Q: What does DFT (r2SCAN) give for intermetallic Rh2SnBi (#26)?
A: The plasma energy ħω_p is 3.45 eV, the √⟨v_F²⟩ is 6.57 ×10⁵ m/s, the ρ0 × λ is 28.6 ×10⁻¹⁶ Ω m², the minimum plasma energy ħω_p is 2.59 eV, the plasma frequency along the direction where it is highest is 4.62 eV and the ρλ product along the best axis is 16.2 ×10⁻¹⁶ Ω m².

Task: estimate the r2SCAN+rVV10 with HSE06 band edges result for substitutional tin on the indium site in indium bromide InBr3 (#148) (under the most favorable growth conditions for the defect).
Answer: E_form (EF at midgap) 0.66 eV

Q: What does DFT (r2SCAN) give for Ta2Nb5Sn (I4/mmm)?
A: The G-modulus is 52.1 GPa, the modulus of elasticity is 142 GPa, the Poisson's coefficient ν is 0.36, the calculated density is 10.6 g cm⁻³, the modulus of hydrostatic compression is 175 GPa and the universal anisotropy index (5G_V/GR + KV/KR − 6) is 0.13.

Task: estimate the r2SCAN with HSE06 band edges result for an oxygen monovacancy in weberite-type TaLa3O7 (#63) (16h position, fractional coordinates 0.12, 0.32, 0.53) (remark: further charges may be stable; By its imaginary polar vibration the perfect crystal would distort at 0 K, and these numbers are for the undistorted form).
Answer: double donor level (+2/+1) above Ev 4.13 eV, double donor level (+2/+1) below Ec 0.86 eV, transition level (+1/-1) above Ev 4.39 eV and transition level (+1/-1) below Ec 0.60 eV

Q: What does r2SCAN+rVV10 give for Pnma BaCu2S2(100) on I41/amd TiO2(101)?
A: The work of separation W_sep is 0.982 J/m^2, the shortest interatomic distance across the interface is 2.34 Å and the potential step due to the interface dipole is -1.71 eV.

Q: What does r2SCAN shifted to the HSE06 gap give for the strontium zinc titanium oxide SrZn3Ti4O12 (#204)?
A: The direct absorption edge (α = 10 μm⁻¹) is 3.89 eV, the absorption coefficient at 589 nm from direct transitions is 0.00 per μm and the photovoltaic efficiency limit of a 0.5 μm film from direct optical transitions is 0.5 %.

Task: estimate the r2SCAN+U result for the potassium barium chromium oxide KBaCrO4 (#62).
Answer: energy above the convex hull 0.0 meV per atom and calculated density 4.15 g cm⁻³

Task: estimate the DFT (r2SCAN) result for AgAuSn4 (P2/m).
Answer: abs. cross section per particle volume (small sphere in water, 400–700 nm) 17 μm²/μm³ and abs. cross section per particle volume (small sphere in water, 700–1350 nm) 2.1 μm²/μm³

Task: estimate the PET-OMat-S (machine-learned potential) result for the indium aluminum telluride InAlTe2 (#8).
Answer: formation energy -0.38 eV per atom

Task: estimate the DFT (r2SCAN) result for the magnesium boride MgB7 (#74).
Answer: hole Fröhlich coupling constant 2.3 and electron Fröhlich coupling constant 1.8

Task: estimate the DFT (r2SCAN) result for intermetallic HfZn (#221).
Answer: interband ε2 at 0.5 eV 39, interband ε2 at 0.75 eV 35, interband ε2 at 1 eV 29, interband ε2 at 1.25 eV 23, interband ε2 at 1.5 eV 28 and interband ε2 at 2 eV 27

Q: What does mBEEF give for Ge8SiC (Imm2)?
A: The electronic DOS in a window of about ±0.2 eV centered on the Fermi energy is 0.033 states/eV per atom.

Task: estimate the the study of doping limits (r2SCAN, against HSE06's band edges) result for Cd5Te4S (#160).
Answer: n-type pinning energy below the CBM -0.62 eV, EF − EV at the p-type doping limit -0.19 eV and lower of the n-type and p-type doping limits -0.62 eV

Q: What does PET-OMat-S (machine-learned potential) give for NbW2Re4 (I4mm)?
A: The bulk elastic modulus is 288 GPa.

Q: What does DFT (r2SCAN) give for intermetallic PaHg (#187)?
A: The interband ε2 at 3 eV is 18 and the interband ε2 at 5 eV is 5.6.

Task: estimate the DFT (LDA) result for T′-CuLa2O4 (#139) (under biaxial strain of +1% in the (001) plane).
Answer: electronic DOS in a window of about ±0.2 eV centered on the Fermi energy 0.219 states/eV per atom

Task: estimate the DFT (r2SCAN) result for Al3O3N (#62).
Answer: root-mean-square displacement of nitrogen atoms along a at 298 K 0.054 Å, root mean square displacement (RMSD) of N along the crystallographic b axis at 298 K 0.057 Å and root mean square atomic displacement (N, ∥ c, 298 K) 0.056 Å

Task: estimate the HSE06 with spin–orbit coupling result for n-type carriers in potassium cadmium bromide K4CdBr6 (#167).
Answer: maximum S²σ/τ at 300 K 2.6 ×10¹⁰ W/(m K² s), maximum S²σ/τ at 600 K 6.9 ×10¹⁰ W/(m K² s) and maximum S²σ/τ at 900 K 11 ×10¹⁰ W/(m K² s)

Q: What does r2SCAN+U give for the francium potassium cerium fluoride Fr2KCeF6 (#225)?
A: The modulus of the Ce atomic spin moment with SO coupling is 0.92 μ_B and the total spin moment (SOC included) is 0.99 μB per formula unit.

Task: estimate the hybrid DFT (HSE06) result for the calcium silver fluoride CaAgF4 (#140).
Answer: calculated lowest direct bandgap 3.22 eV

Task: estimate the r2SCAN+U result for the rubidium calcium plutonium oxide Rb3Ca2PuO6 (#12).
Answer: net magnetization 0.25 μB/atom

Task: estimate the MACE-MPA-0 (machine-learned potential) result for the barium ruthenium nitride BaRuN3 (#63).
Answer: bulk elastic modulus 76 GPa

Q: What does HSE06 with spin–orbit coupling give for the junction between In0.375Ga0.625As0.0625Sb0.9375 and AlAs0.25Sb0.75 on a (001) In0.125Al0.875Sb substrate?
A: The conduction-band edge of AlAs0.25Sb0.75 above that of In0.375Ga0.625As0.0625Sb0.9375 is 0.521 eV, the valence-band edge of In0.375Ga0.625As0.0625Sb0.9375 above that of AlAs0.25Sb0.75 is 0.452 eV, the calculated Eg(In0.375Ga0.625As0.0625Sb0.9375) is 0.246 eV and the calculated Eg(AlAs0.25Sb0.75) is 1.22 eV.

Q: What does DFT-PBEsol give for Cs2TeCl4I2 (I4/mmm) (at 1.5 GPa) (remark: without LO-TO splitting)?
A: The highest Γ-point phonon frequency is 268 1/cm.

Q: What does DFT (r2SCAN) give for the (103) surface of intermetallic MnNi4Be3 (#123)?
A: The surface energy σ is 2.52 J/m^2.

Task: estimate the r2SCAN+rVV10 result for amorphous As26Te28Se46 (at.%) (remark: a learned potential made the glass).
Answer: mass density (ρ) 4.862 g cm⁻³, modulus of elasticity 16.114 GPa, mean coordination number ⟨r⟩ 2.330, mean bond distance 2.529 Å and formation energy 0.028 eV per atom

Task: estimate the DFT (r2SCAN) result for intermetallic Mg3NbIr4 (#123).
Answer: bulk elastic modulus 188 GPa

Q: What does DFT-PBEsol give for intermetallic Mo3Cd (#223)?
A: The electronic DOS in a window of about ±0.2 eV centered on the Fermi energy is 0.601 states/eV per atom, the G_Hill is 76.33 GPa, the Hill-averaged Young's modulus is 206.1 GPa, the c11 is 381.8 GPa, the c12 is 153.2 GPa and the c44 is 57.95 GPa.

Q: What does rev-vdW-DF2 give for a (010)-oriented film of intermetallic ScPdAu4 (thickness t ≈ 9 Å (ordered-cell indices))?
A: The electronic DOS in a window of about ±0.2 eV centered on the Fermi energy is 0.511 states/eV per atom.

Task: estimate the r2SCAN+DMFT at 600 K with a fixed double counting result for intermetallic Fe2Ni3Zn (#65) (double counting: fixed, bands: r2scan, kelvin: 600).
Answer: magnetic-ion character at the poorer band edge in DMFT, set to 0 if gapless or if a wide band determines the gap 0.00 % and average long-lived magnetic moment of the Fe atoms from DMFT 2.30 μ_B

Task: estimate the DFT (r2SCAN) result for U2AsON (P3m1).
Answer: Vzz(As) -2.55 ×10²¹ V/m², As-site field-gradient asymmetry parameter 0.59, abs(CQ) for As 19.2 MHz, highest NQR transition frequency for As 10.1 MHz, Vzz(O) -0.99 ×10²¹ V/m² and O-site field-gradient asymmetry parameter 0.66

Q: What does hybrid DFT (HSE06) give for the indium gallium telluride InGaTe2 (#187)?
A: The calculated E_gap is 0.92 eV.